Within r2SCAN meta-GGA, polydymite (Ni₃S₄) is found to have a wavenumber shift per unit pressure of the highest-lying mode of 7.3 cm-1/GPa, a −d ln ω_max/d ln V of 1.78, a minimum Grüneisen coefficient of vibrational modes with wavenumbers of at least 50 cm-1 of 0.6 and a K of 99 GPa. Within PET-MAD-S 1.6 (machine-learned potential), In2GaAlP4 in P3m1 (at 4 GPa) is found to have a lowest zone-centre optic mode frequency (negative when imaginary) of 45.18 cm^-1.